crystal	symmetry	case	method	remark	result	experiment
orthorhombic LaYO3	Pnma	-	r2SCAN	-	energy spacing of the two uppermost valence bands 0.00 eV	-
GeTe	Pnma	-	r2SCAN	-	Fröhlich coupling constant αh 0.18; electron Fröhlich coupling constant 0.19	-
Ca6Sn2Ge	P-62m	-	r2SCAN	-	dE_g/dP -23.1 meV/GPa; theoretical band gap volume deformation potential 0.87 eV; theoretical dE_g^dir/d ln V 1.40 eV; bulk modulus 37.7 GPa	-
Li2S2O6·2H2O	Pnma	-	r2SCAN+rVV10	-	G 22.7 GPa; Young's modulus E 55.4 GPa; Poisson's coefficient ν 0.22; calculated density 2.32 g/cm3; bulk modulus 32.6 GPa; AU 0.31	Li2S2O6(H2O)2 (phase not stated): density = 2.158 g/cm³
ZnUHf22O24N16	Pm	-	r2SCANh	-	magnetic moment per atom 0.00 Bohr magnetons per atom	-
Rb3ScCl6	Fm-3m	electrons	r2SCAN with spin–orbit coupling	-	Seebeck coefficient (1e+18 cm⁻³ doping, 300 K) -747 μV/K; Seebeck coefficient (1e+19 cm⁻³ doping, 300 K) -549 μV/K; Seebeck coefficient (1e+20 cm⁻³ doping, 300 K) -350 μV/K; Seebeck coefficient (1e+21 cm⁻³ doping, 300 K) -150 μV/K	-
Hf2CoPt	P21/m	-	N12	-	density of states within about 0.4 eV of the Fermi energy 0.706 states/eV per atom	-
WMnFe	R-3m	-	r2SCAN	-	theoretical band gap 0.00 eV	-
V2WPt5	Pbam	-	r2SCAN	-	V–Pt nearest-neighbor distance 2.71 angstrom; Pt–Pt nearest-neighbor distance 2.72 angstrom; W–Pt nearest-neighbor distance 2.72 angstrom	-
MnFeSe2I	P21/m	-	r2SCAN+rVV10	the magnetic order is undecided	maximum atomic magnetic moment μ_max 4.20 Bohr magnetons; volume magnetization μ0M 0.00 T; magnitude of the spin polarisation of the Fermi-level density of states 0.00 %; energy by which FM order is favored over the best competing order -156 meV per magnetic atom	-
Fe3Co2Ir3	Pmmm	-	r2SCAN	-	C11 383 GPa; C12 94.4 GPa; C13 214 GPa; C22 381 GPa; C23 235 GPa; C33 260 GPa	-
Lu3Si5 on O-terminated diamond(111)	-	-	r2SCAN	-	areal energy density of the interface -6.11 J/m^2	-
SrSnS2	P21/c	p-type carriers	HSE06 with spin–orbit coupling	-	maximum S²σ/τ at 300 K for abs(S) ≥ 100 μV/K 4.3 ×10¹⁰ W/(m K² s); maximum S²σ/τ at 600 K for abs(S) ≥ 100 μV/K 13 ×10¹⁰ W/(m K² s)	-
Sn3Se4	C2/m	-	r2SCAN+rVV10	-	free-carrier plasma energy without interband screening 2.91 eV; lowest bare plasma energy over all polarisations 2.52 eV; first (lowest) plasmon energy 15.88 eV; solar-weighted absorptance of an optically thick sample 60 %; luminous transmittance of a 10 nm thick film 36 %; spectral width of the indefinite-permittivity range 0.00 eV	-
C8H12N6O7	P21	-	r2SCAN+rVV10	-	density of states effective mass for electrons 8.2 mₑ; effective conduction band density of states (300 K) 5.8e+20 cm^-3; energy difference between the first and second conduction bands 0.00 eV; effective hole mass 27 mₑ; DOS effective mass m*_DOS (holes) 13 mₑ; 300 K effective density of valence-band states NV 1.2e+21 cm^-3	-
Hf2MnNi3	P63/mmc	-	r2SCAN	-	electric field gradient Vzz at Hf 3.23 ×10²¹ V/m²; Hf-site field-gradient asymmetry parameter 0.50; Hf NQCC (absolute value) 263 MHz; highest-frequency Hf NQR line 55.0 MHz; electric field gradient Vzz at Mn -2.86 ×10²¹ V/m²; Mn-site field-gradient asymmetry parameter 0.02	-